DFT results

[a learned potential] MnV2O4 [I41/a], pair: Mn V: lowest two-atom swap energy from a machine-learned potential (MLIP-relaxed cells, no DFT relaxation) = 0.98 eV, E(lowest other ordering) − E(crystal) from an ML potential (ML-relaxed cells without DFT relaxation, smallest cells only unless clearly negative in another) = 74 meV atom⁻¹